In4GaAs5 (R-3m) by MACE-MPA-0 (machine-learned potential) → unit cell volume (hexagonal axes) 675.6 Å³, number of formula units Z 3
Na2O (Fm-3m) by MACE-MPA-0 (a learned potential that was trained on PBE), at its own relaxed structure and not DFT's → cell volume (Z = 4) 174.6 Å³
ZrPdNiGa (F-43m) by HSE → conventional cell volume (16 atoms) 244.8 Å³, volume per atom 15.30 Å³
WMoS6 (P4/mmm) by PET-MAD-S 1.6 (machine-learned potential) → cell volume 202.7 Å³, number of formula units Z 1
RbGeO6I (P312) by SevenNet-0 (machine-learned potential) → unit cell volume (9 atoms) 146.5 Å³
WMo3S2Se6 (P-6m2) by rev-vdW-DF2 → unit-cell volume (12 atoms) 237.9 Å³
BiHf7Si7BO32 (Pmm2) by r2SCAN+rVV10 → unit-cell volume 510.2 Å³, number of formula units Z 1
Mg4ZnSn3 (P4/mmm) by r²SCAN → volume of the unit cell 176.0 Å³, number of formula units Z 1